| Formula | Symmetry | Functional | Result |
|---|---|---|---|
| Ta8Ni | I4/mmm | r2SCAN | volume of the unit cell 310.0 Å³; number of atoms in the cell 18; volume per atom 17.22 Å³ |
| PbHf3O7 | P21/m | r2SCAN | volume of the conventional unit cell (Z = 2) 316.0 Å³ |